| Compound | Space group | Case | Method | N_unpaired (q = 0) | N_unpaired (q = -1) | N_unpaired (q = -2) |
|---|---|---|---|---|---|---|
| ordered W₀.₅Mo₀.₅S₂ | Amm2, orthorhombic | S antisite on the Mo site (S_Mo) | r2SCAN+rVV10 with HSE06 band edges | 0.00 | 1 | 0.00 |